Calculated properties

We ran GGA-PBEsol on Co₂AlSi₂ (space group P3̄m1) and found that its entropy at 298.15 K is 107.25 J/(mol K).
When NaAlO2 (Pna21) is measured, the heat capacity is 73.3 J/(mol K) (298 K). When NaAlO2 (space group Pna21) is calculated with r2SCAN meta-GGA, the isochoric heat capacity (50 K) is 8.4 J/(mol K), the isochoric heat capacity (100 K) is 28.0 J/(mol K), the isochoric heat capacity (200 K) is 55.6 J/(mol K), the isochoric heat capacity (298 K) is 71.6 J/(mol K), the isochoric heat capacity (600 K) is 90.4 J/(mol K) and the isochoric heat capacity (1000 K) is 96.0 J/(mol K).
When La₃Au₂In₄ (space group C2/m) is calculated with r2SCAN meta-GGA, the energy above hull is 9 meV/atom, the cohesive energy is 3.93 eV/atom, the states at Fermi level is 0.59 per eV per atom, the unenhanced Sommerfeld coefficient is 12.51 mJ/(mol K²), the density is 8.72 g/cm³ and the formation energy with spin-orbit coupling is -0.806 eV/atom.
When Ti₃W₃B₄ (space group Amm2) is calculated with r2SCAN meta-GGA, the energy above hull is 48 meV/atom, the cohesive energy is 6.93 eV/atom, the states at Fermi level is 0.31 per eV per atom, the unenhanced Sommerfeld coefficient is 7.3 mJ/(mol K²), the density is 10.85 g/cm³ and the formation energy with spin-orbit coupling is -0.644 eV/atom.